Simulation summary

La$_{2}$NiAu$_{3}$ [Pmm2] / r²SCAN / PDOS(E$_{F}$) of lanthanum 5d orbitals per eV per atom of La 1.02 / PDOS(E$_{F}$) of lanthanum 4f orbitals per eV per atom of La 0.11 / PDOS(E$_{F}$) of nickel 3d orbitals per eV per atom of Ni 0.56 / PDOS(E$_{F}$) of gold 5d orbitals per eV per atom of Au 0.074